Simulation summary

1. trigonal InAlSb2 (#156): LDA unit cell volume 123.3 Å³, number of formula units Z 1, volume per atom 30.83 Å³
2. orthorhombic InGaTeSe (#62): r2SCAN unit cell volume (16 atoms) 506.7 Å³, volume per atom 31.67 Å³
3. Al3InSe8 (Cm): rVV10 unit cell volume (24 atoms) 581.5 Å³, volume per atom 24.23 Å³
4. LuIn2AuO6 (P-1): PBEsol unit cell volume 126.3 Å³, number of atoms in the cell 10
5. TiO2-II: PBEsol unit cell volume (12 atoms) 121.7 Å³
6. hexagonal LaZn5 (#191): MACE-MPA-0 (machine-learned potential) unit cell volume 109.9 Å³, number of formula units Z 1
7. trigonal CaNi2As2 (#164): PET-OMat-S (machine-learned potential) unit cell volume (5 atoms) 91.54 Å³
8. Mn6FeInO2 (Fm-3m): PBEsol unit cell volume 480.1 Å³, number of atoms in the cell 40
9. RuCo (R-3m): SevenNet-l3i5 (machine-learned potential) (remark: not the ground state) unit cell volume (hexagonal axes) 74.98 Å³, number of formula units Z 3, volume per atom 12.50 Å³
10. V8CrMo3 (C2/m): PET-MAD-S 1.6 (machine-learned potential) unit cell volume (Z = 2) 332.5 Å³
11. Heusler Rh2MnSn: r2SCAN unit cell volume (16 atoms) 244.5 Å³
12. Fe2Co3PtNi2 (Cmmm): PBEsol unit cell volume 180.2 Å³, number of formula units Z 2
13. monoclinic Rb5SiO4(OH) (#12): r2SCAN unit cell volume 912.5 Å³, number of formula units Z 4
14. monoclinic Li2In2Se3Te (#5): r2SCAN+D3(BJ)-ATM unit cell volume (16 atoms) 439.1 Å³, volume per atom 27.44 Å³
15. monoclinic Rb2ScSbSe4 (#10): LDA unit cell volume (8 atoms) 218.4 Å³, volume per atom 27.30 Å³
16. orthorhombic Ba3Ni2O5 (#65): r2SCAN unit cell volume 320.9 Å³, number of formula units Z 2